When C14 Fe2Zr (space group P63/mmc) is calculated with DFT (r2SCAN), the magnetic moment per formula unit is 3.65 μB.
When Cu4CaO3 (space group I4/mmm) is calculated with DFT (r2SCAN) (remark: the magnetic order is undecided), the net magnetic moment is 0.00 μB/formula unit.